At the DFT-r2SCAN level, Y2TlGe2 (yttrium thallium germanide) (P4/mbm) shows a total spin moment of 0.00 μB per formula unit. According to r2SCAN0, monobasic potassium phosphate (KH2PO4) (Cm) has a net moment of 0.00 μB/formula unit. According to DFT-r2SCAN, GdFeSi (gadolinium iron silicide) (P4/nmm) has a net moment of 7.70 μB/formula unit. At the DFT-HSE06 level, K2InCoO4 (potassium indium cobalt oxide) (Cm) shows a total magnetic moment of 0.00 μB/formula unit. According to DFT-r2SCAN, Co5Ni (Pm) (remark: another spin order may be lower) has a total magnetic moment of 9.58 μB per formula unit. According to DFT-r2SCAN, Ca4AsCl5 (C2/m) has a total spin moment of 0.00 μB/formula unit. At the DFT-r2SCAN level, ZnGaPS (P3m1) shows a magnetic moment of 0.00 μB/formula unit. According to DFT-r2SCAN, Ag16Cu8PtO4(PO4)7 (P1) (remark: the magnetic order is undecided) has a total magnetic moment of 1.00 μB per formula unit.